First-principles data

When YZrN2 [#166] is calculated with DFT-PBEsol, the resistivity of a square wire of width 8 nm at 300 K is 26.7 μΩ cm.